{"compound": "GeV2Te4", "space_group": "I-4m2", "method": "PBEsol", "unit cell volume (Z = 2) [Å³]": 349.1}
{"compound": "cubic gallium(III) nitride", "method": "MACE-MPA-0 (machine-learned potential)", "unit cell volume (8 atoms) [Å³]": 93.44}
{"compound": "KSrN₄", "space_group": "C2/m, #12", "method": "r2SCAN+rVV10", "unit cell volume [Å³]": 196.4, "number of formula units Z": 2, "volume per atom [Å³]": 16.37}
{"compound": "AgPdSi₂", "space_group": "Cmcm, #63", "method": "PBE", "unit cell volume [Å³]": 264.9, "number of formula units Z": 4}